DFT results

When Ni8RhPt2 [C2/m] is calculated with r²SCAN, the number of electrons in occupied 3d states per Ni atom is 8.8, the occupied Ni 3d band centre relative to EF is -2.25 eV, the number of electrons in occupied 4d states per Rh atom is 8.4, the occupied Rh 4d band centre relative to EF is -3.15 eV, the number of electrons in occupied 5d states per Pt atom is 9.0 and the occupied Pt 5d band centre relative to EF is -3.99 eV.

When Lu2RhIr [Fm-3m] is calculated with r²SCAN, the number of electrons in occupied 5d states per Lu atom is 2.1, the occupied Lu 5d band centre relative to EF is -2.90 eV, the number of electrons in occupied 4f states per Lu atom is 14, the occupied Lu 4f band centre relative to EF is -4.35 eV, the number of electrons in occupied 4d states per Rh atom is 8.4 and the occupied Rh 4d band centre relative to EF is -2.53 eV.